Compound	Symmetry	Case	Functional	Result
ferroelectric lithium metaniobate	R3c, #161	-	r²SCAN shifted to the HSE06 gap	onset of direct absorption at 1 per μm 5.10 eV; calculated onset above band gap 0.07 eV; onset of direct absorption at 10 per μm 5.30 eV; direct absorption at 589 nm 0.00 per μm; efficiency of an ideal solar cell 0.5 μm thick by direct absorption 0.0 %
SrCaCrNbO6	Pc	-	r²SCAN+U shifted to the HSE06 gap	refractive index at long wavelengths 2.15; electronic permittivity 4.63; refractive index at 589 nm 2.22; birefringence at long wavelengths 0.007; birefringence at 589 nm 0.007; Abbe number 24
AgGeSiP3	Cm, #8	aluminum substitutional on germanium	HSE06	transition level above valence band (0/-1) 0.04 eV; transition level below conduction band (0/-1) 0.27 eV
Bi2AuSe	R-3m, #166	-	r²SCAN+rVV10	states at Fermi level with spin-orbit coupling 0.54 per eV per atom